DFT results

1. orthorhombic Cu2SO (Fmmm): PBEsol+DMFT electronic specific-heat coefficient γ 3.468 mJ/(mol K²)
2. trigonal HfMo2Si2C5 (P3m1): PBEsol+DMFT electronic specific-heat coefficient γ 4.23 mJ/(mol K²)
3. LaRhGa4Si2 (P4/mmm): PBEsol+DMFT electronic specific-heat coefficient γ 4.512 mJ/(mol K²)
4. tetragonal BaFe2SbAs (I4mm): PBEsol+DMFT electronic specific-heat coefficient γ 13.200 mJ/(mol K²)
5. Fe4RuCoAl6 (Cmmm): PBEsol+DMFT electronic specific-heat coefficient γ 80.75 mJ/(mol K²)
6. Ti4C3O (R-3m): PBEsol+DMFT electronic specific-heat coefficient γ 8.128 mJ/(mol K²)
7. Co2Pt2Ni3 (R-3m), -1.2% uniaxial strain along [1-100]: PBEsol+DMFT electronic specific-heat coefficient γ 137.48 mJ/(mol K²)
8. orthorhombic Ta-V-Al compound Ta3V2Al6 (Cmmm): PBEsol+DMFT electronic specific-heat coefficient γ 19.18 mJ/(mol K²)
9. Ti2W3 (R-3m): PBEsol+DMFT electronic specific-heat coefficient γ 14.705 mJ/(mol K²)
10. NbSn3S5Se3 (Cm): PBEsol+DMFT electronic specific-heat coefficient γ 17.35 mJ/(mol K²)
11. tetragonal Sc-Cr-Ni compound Sc2CrNi9 (P4/mmm), +0.5% uniaxial strain along [001]: PBEsol+DMFT electronic specific-heat coefficient γ 52.16 mJ/(mol K²)
12. trigonal Cu-In-Ni-Sn compound CuInNiSn2 (P3m1): PBEsol+DMFT electronic specific-heat coefficient γ 5.325 mJ/(mol K²)